Computed values

## AuCo2MnN (P4/mmm)
r2SCAN meta-GGA results
elastic constant (C11): 324 GPa
elastic constant (C12): 143 GPa
elastic constant (C13): 113 GPa
elastic constant (C33): 303 GPa
elastic constant (C44): 73.8 GPa
elastic constant (C66): 97.4 GPa

## La4IrAsS2 (P2/m)
r2SCAN+rVV10 results
elastic constant (C11): 126 GPa
elastic constant (C12): 43.6 GPa
elastic constant (C13): 57.1 GPa
elastic constant (C22): 118 GPa
elastic constant (C23): 50.6 GPa
elastic constant (C33): 119 GPa

## LaNi3ZnAl (P2/m)
r2SCAN meta-GGA results
elastic constant (C46): -8.6 GPa

## BiCa2HfO6 (R3)
r2SCAN meta-GGA results
elastic constant (C15): 4.4 GPa

## N3Sc2Ta (Pnma)
r2SCAN meta-GGA results
elastic constant (C11): 509 GPa
elastic constant (C12): 119 GPa
elastic constant (C13): 157 GPa
elastic constant (C22): 554 GPa
elastic constant (C23): 121 GPa
elastic constant (C33): 510 GPa

## C22H28Ag2N4O10S2 (P-1)
r2SCAN+rVV10 results
elastic constant (C45): -11.0 GPa
elastic constant (C46): -1.0 GPa
elastic constant (C56): 7.0 GPa

## ClO3ScSr2 (P4/nmm)
r2SCAN meta-GGA results
elastic constant (C11): 160 GPa
elastic constant (C12): 70.3 GPa
elastic constant (C13): 43.1 GPa
elastic constant (C33): 107 GPa
elastic constant (C44): 41.6 GPa
elastic constant (C66): 72.2 GPa

## CaThBr6 (Pmma)
r2SCAN+rVV10 results
elastic constant (C44): 10.5 GPa
elastic constant (C55): 7.2 GPa
elastic constant (C66): 19.1 GPa

## Ag2MnSe4Sn (Pmn21)
r2SCAN+rVV10 results
elastic constant (C11): 65.7 GPa
elastic constant (C12): 39.5 GPa
elastic constant (C13): 35.9 GPa
elastic constant (C22): 66.1 GPa
elastic constant (C23): 43.0 GPa
elastic constant (C33): 81.9 GPa

## GeSbTe3 (R-3)
r2SCAN+rVV10 results
elastic constant (C11): 64.6 GPa
elastic constant (C12): 20.1 GPa
elastic constant (C13): 13.2 GPa
elastic constant (C33): 27.3 GPa
elastic constant (C44): 12.1 GPa
elastic constant (C14): -0.1 GPa

## LaO16V4Y3 (C222)
r2SCAN meta-GGA results
elastic constant (C11): 310 GPa
elastic constant (C12): 84.3 GPa
elastic constant (C13): 85.5 GPa
elastic constant (C22): 153 GPa
elastic constant (C23): 127 GPa
elastic constant (C33): 157 GPa

## F6InRu (C2/m)
r2SCAN+rVV10 results
elastic constant (C44): 9.9 GPa
elastic constant (C55): 95.5 GPa
elastic constant (C66): 6.3 GPa
elastic constant (C15): -25.5 GPa
elastic constant (C25): 18.6 GPa
elastic constant (C35): 3.5 GPa

## CCoTb (P42/mmc)
r2SCAN meta-GGA results
elastic constant (C11): 335 GPa
elastic constant (C12): 41.2 GPa
elastic constant (C13): 69.0 GPa
elastic constant (C33): 219 GPa
elastic constant (C44): 50.5 GPa
elastic constant (C66): 35.5 GPa

## ErGaPt (Pnma)
r2SCAN meta-GGA results
elastic constant (C11): 159 GPa
elastic constant (C12): 91.8 GPa
elastic constant (C13): 95.4 GPa
elastic constant (C22): 215 GPa
elastic constant (C23): 115 GPa
elastic constant (C33): 197 GPa

## LiPO3 (P21/c)
r2SCAN meta-GGA results
elastic constant (C46): 1.2 GPa

## TiNiAs (Pnma)
r2SCAN meta-GGA results
elastic constant (C11): 272 GPa
elastic constant (C12): 133 GPa
elastic constant (C13): 106 GPa
elastic constant (C22): 266 GPa
elastic constant (C23): 147 GPa
elastic constant (C33): 286 GPa

## Ge2Se3 (R-3m)
r2SCAN+rVV10 results
elastic constant (C11): 93.5 GPa
elastic constant (C12): 40.8 GPa
elastic constant (C13): 22.7 GPa
elastic constant (C33): 42.2 GPa
elastic constant (C44): 4.4 GPa
elastic constant (C14): 0.2 GPa

## Ag3C2O6 (P-1)
r2SCAN+rVV10 results
elastic constant (C44): 23.5 GPa
elastic constant (C55): 8.5 GPa
elastic constant (C66): 16.3 GPa
elastic constant (C14): 6.1 GPa
elastic constant (C15): 0.4 GPa
elastic constant (C16): 5.3 GPa

## Ni2Sr13 (P-1)
r2SCAN meta-GGA results
elastic constant (C45): -0.9 GPa
elastic constant (C46): 1.6 GPa
elastic constant (C56): 1.1 GPa

## Ca2Ga4Ir3Mn (P-4m2)
r2SCAN meta-GGA results
elastic constant (C11): 131 GPa
elastic constant (C12): 85.8 GPa
elastic constant (C13): 107 GPa
elastic constant (C33): 172 GPa
elastic constant (C44): 37.0 GPa
elastic constant (C66): 43.5 GPa

## C6H18I4N2Pb (P21/c)
r2SCAN+rVV10 results
elastic constant (C11): 23.5 GPa
elastic constant (C12): 6.3 GPa
elastic constant (C13): 12.0 GPa
elastic constant (C22): 23.1 GPa
elastic constant (C23): 13.7 GPa
elastic constant (C33): 27.4 GPa

## CaGa8Pd4 (I4/mmm)
r2SCAN meta-GGA results
elastic constant (C11): 187 GPa
elastic constant (C12): 83.7 GPa
elastic constant (C13): 67.7 GPa
elastic constant (C33): 178 GPa
elastic constant (C44): 42.4 GPa
elastic constant (C66): 42.4 GPa

## orthorhombic F6W
r2SCAN+rVV10 results
elastic constant (C11): 32.2 GPa
elastic constant (C12): 5.8 GPa
elastic constant (C13): 6.6 GPa
elastic constant (C22): 32.6 GPa
elastic constant (C23): 7.6 GPa
elastic constant (C33): 31.2 GPa

## C2H5NaO6P2Zn (P21/c)
r2SCAN+rVV10 results
elastic constant (C46): 2.7 GPa

## Al12InMg16 (Cm)
r2SCAN meta-GGA results
elastic constant (C44): 36.2 GPa
elastic constant (C55): 19.7 GPa
elastic constant (C66): 20.9 GPa
elastic constant (C15): -0.3 GPa
elastic constant (C25): 0.0 GPa
elastic constant (C35): -1.4 GPa

## MnSc2Se4 (C2/m)
r2SCAN meta-GGA results
elastic constant (C11): 87.5 GPa
elastic constant (C12): 26.1 GPa
elastic constant (C13): 40.9 GPa
elastic constant (C22): 114 GPa
elastic constant (C23): 36.6 GPa
elastic constant (C33): 97.4 GPa

## GaMgTm (P-62m)
r2SCAN meta-GGA results
elastic constant (C11): 132 GPa
elastic constant (C12): 28.2 GPa
elastic constant (C13): 39.9 GPa
elastic constant (C33): 128 GPa
elastic constant (C44): 71.0 GPa

## F9PdPt2 (C2)
r2SCAN meta-GGA results
elastic constant (C46): -8.1 GPa

## NbS2Br2 (P-1)
r2SCAN+rVV10 results
elastic constant (C11): 98.6 GPa
elastic constant (C12): 19.8 GPa
elastic constant (C13): 8.6 GPa
elastic constant (C22): 88.9 GPa
elastic constant (C23): 7.4 GPa
elastic constant (C33): 27.4 GPa

## CuF6Pd (P-1)
r2SCAN meta-GGA results
elastic constant (C45): -8.3 GPa
elastic constant (C46): -3.4 GPa
elastic constant (C56): -7.0 GPa

## HgK4P2 (R-3m)
r2SCAN+rVV10 results
elastic constant (C11): 33.6 GPa
elastic constant (C12): 11.8 GPa
elastic constant (C13): 9.2 GPa
elastic constant (C33): 47.2 GPa
elastic constant (C44): 5.8 GPa
elastic constant (C14): -1.5 GPa

## C14H20MnN2O10 (P-1)
r2SCAN+rVV10 results
elastic constant (C44): 7.1 GPa
elastic constant (C55): 9.1 GPa
elastic constant (C66): 10.9 GPa
elastic constant (C14): 0.9 GPa
elastic constant (C15): 1.9 GPa
elastic constant (C16): 3.1 GPa